YTe3 [Cmcm] | SCAN | enthalpy of formation: -1.0 eV per atom